Simulation summary

trigonal ZnMnTeO6 in P-31c by r2SCAN+U => M_tot per f.u. 0.00 μ_B
hexagonal GdCuGe in P6_3/mmc by HSE06 (remark: other calculations of this phase find no net moment) => M_tot per f.u. 7.07 μ_B
monoclinic Mn2TiO6 in Pm by r2SCAN+rVV10 (remark: the magnetic order is undecided) => M_tot per f.u. 3.00 μ_B
rhombohedral barium hexafluororhodate(IV) in R-3m by r2SCAN => M_tot per f.u. 1.00 μ_B
monoclinic TlSbO2 in P2/c by r2SCAN => M_tot per f.u. 0.00 μ_B
tetragonal TiWO5 in P4/n by r2SCAN+U => M_tot per f.u. 0.00 μ_B
Hf4BN2 in Cmcm by PBEsol => M_tot per f.u. 0.00 μ_B
triclinic BaIn2SnS6 in P1 by r2SCAN+rVV10 => M_tot per f.u. 0.00 μ_B
triclinic AlZr2Se6 in P1 by r2SCAN+rVV10 => M_tot per f.u. 0.00 μ_B
K4MgS3 in C2/m by HSE06 => M_tot per f.u. 0.00 μ_B
tetragonal ZrWCoSi2 in I-4m2 by HSE06 (remark: another spin order may be lower) => M_tot per f.u. 2.77 μ_B
cubic InCo3N in Pm-3m by r2SCAN => M_tot per f.u. 3.28 μ_B
MnPtNi2 in Pmm2 by PBE (remark: another spin order may be lower) => M_tot per f.u. 4.90 μ_B
monoclinic Fe2Co3Pd4 in C2/m by optPBE-vdW (remark: another spin order may be lower) => M_tot per f.u. 12.14 μ_B
tetragonal Hf3SiO8 in I-42m by r2SCAN => M_tot per f.u. 0.00 μ_B
NiAs2 in Fm-3m by PBEsol => M_tot per f.u. 0.00 μ_B